DFT results

| compound | space group | method | maximum e<sub>33</sub> over all directions [C/m2] | maximum d<sub>33</sub> over all directions [pC/N] | largest shear piezoelectric modulus d [pC/N] | absolute value of the hydrostatic piezoelectric charge coefficient [pC/N] | longitudinal piezoelectric g constant maximised over direction [mV m/N] | largest electromechanical coupling k_t² [%] |
|---|---|---|---|---|---|---|---|---|
| K<sub>6</sub>HgSe<sub>4</sub> | P6<sub>3</sub>mc | r2SCAN+rVV10 and r2SCAN | 0.44 | 37.4 | 39.6 | 11.8 | 413 | 10.9 |
| PtP<sub>2</sub>S<sub>6</sub> | C2 | r2SCAN+rVV10 and r2SCAN | 0.20 | 2.5 | 4.9 | 0.4 | 25.0 | 0.3 |
| CuAu-I ordered InGaAs2 | P-4m2 | r2SCAN+rVV10 and r2SCAN | 0.18 | 1.9 | 3.7 | 0.0 | 14.0 | 0.2 |
| AgGa<sub>3</sub>As<sub>2</sub>Se<sub>2</sub> | P-4m2 | DFT (r2SCAN) | 0.00 | 0.1 | 0.8 | 0.0 | 0.6 | 0.0 |
| W<sub>3</sub>MoSe<sub>2</sub>S<sub>6</sub> | P3m1 | r2SCAN+rVV10 and r2SCAN | 0.04 | 0.2 | 0.5 | 0.1 | 1.9 | 0.0 |
| Sr6AlMo3O14 | C2 | r2SCAN+U and HSE06 | 0.21 | 1.0 | 2.4 | 0.8 | 6.0 | 0.1 |
| Ba<sub>2</sub>AuP | R3m | r2SCAN+rVV10 and r2SCAN | 0.18 | 5.9 | 7.0 | 0.7 | 44.3 | 0.5 |
| Sr2InGaO5 | Cmc21 | DFT (r2SCAN) | 0.81 | 7.8 | 10.2 | 3.8 | 62.5 | 3.8 |
| CaLaGa<sub>3</sub>OS<sub>6</sub> | P2<sub>1</sub> | DFT (r2SCAN) | 0.23 | 3.3 | 5.2 | 2.0 | 32.9 | 0.5 |
| Cu<sub>2</sub>GaBS<sub>4</sub> | I-4 | DFT (r2SCAN) | 0.08 | 0.8 | 2.5 | 0.0 | 9.3 | 0.0 |
| Li<sub>8</sub>GeO<sub>6</sub> | P6<sub>3</sub>cm | DFT (r2SCAN) | 0.18 | 1.0 | 0.7 | 1.6 | 16.3 | 0.3 |
| Mg<sub>4</sub>Te<sub>3</sub>S | Pmm2 | r2SCAN+rVV10 and r2SCAN | 0.22 | 5.1 | 8.9 | 0.1 | 77.0 | 1.0 |
| layered perovskite lanthanum dititanate | P2<sub>1</sub> | DFT (r2SCAN) | 4.24 | 21.7 | 21.3 | 12.3 | 39.7 | 14.3 |
| Mg<sub>3</sub>Fe<sub>3</sub>(PO<sub>4</sub>)<sub>4</sub> | P1 | r2SCAN+U and HSE06 | 0.04 | 0.5 | 1.6 | 0.3 | 9.9 | 0.0 |
| KZnBe<sub>3</sub>F<sub>9</sub> | P-6c2 | DFT (r2SCAN) | 0.06 | 1.2 | 2.5 | 0.0 | 32.1 | 0.1 |
| Hf<sub>2</sub>FePtSb<sub>2</sub> | I-42d | DFT (r2SCAN) | 0.41 | 2.8 | 7.4 | 0.0 | 12.1 | 0.3 |
| BaBi<sub>2</sub>Ga<sub>2</sub>O<sub>7</sub> | C2 | DFT (r2SCAN) | 0.44 | 7.9 | 14.1 | 9.4 | 87.9 | 2.8 |
| AgZn<sub>2</sub>GaTe<sub>4</sub> | I-42m | r2SCAN+rVV10 and r2SCAN | 0.04 | 0.7 | 2.5 | 0.0 | 7.5 | 0.0 |
| Tl<sub>2</sub>HgGeTe<sub>4</sub> | I-42m | r2SCAN+rVV10 and r2SCAN | 0.46 | 17.3 | 30.6 | 0.0 | 62.6 | 1.8 |
| ScGeNbO<sub>6</sub> | P4<sub>2</sub>nm | DFT (r2SCAN) | 1.19 | 4.7 | 10.3 | 3.6 | 18.0 | 1.6 |
| TaMnIrAl | F-43m | DFT (r2SCAN) | 1.36 | 4.6 | 7.9 | 0.0 | 10.8 | 1.0 |
| Er<sub>3</sub>GaS<sub>6</sub> | Cmc2<sub>1</sub> | DFT (r2SCAN) | 0.14 | 1.6 | 2.8 | 0.9 | 13.9 | 0.1 |
| ZnGa<sub>2</sub>Te<sub>3</sub>S | P1 | r2SCAN+rVV10 and r2SCAN | 0.12 | 2.3 | 4.8 | 0.5 | 23.0 | 0.2 |
| gadolinium chromium borate | R32 | r2SCAN+U and HSE06 | 0.67 | 6.1 | 15.2 | 0.0 | 60.3 | 1.3 |
| Cd<sub>4</sub>Te<sub>3</sub>S | Pmn2<sub>1</sub> | r2SCAN+rVV10 and r2SCAN | 0.19 | 4.6 | 9.1 | 0.6 | 49.0 | 0.5 |
| Ca2GeB2O7 | P-421m | DFT (r2SCAN) | 0.05 | 0.3 | 0.8 | 0.0 | 4.1 | 0.0 |
| TaMnCoGa | F-43m | DFT (r2SCAN) | 0.60 | 2.1 | 3.6 | 0.0 | 4.0 | 0.2 |
| MgZnTe2 | R3m | r2SCAN+rVV10 and r2SCAN | 0.06 | 1.3 | 3.2 | 0.3 | 16.8 | 0.1 |
| LuY<sub>7</sub>O<sub>12</sub> | I2<sub>1</sub>2<sub>1</sub>2<sub>1</sub> | DFT (r2SCAN) | 0.01 | 0.1 | 0.3 | 0.0 | 0.7 | 0.0 |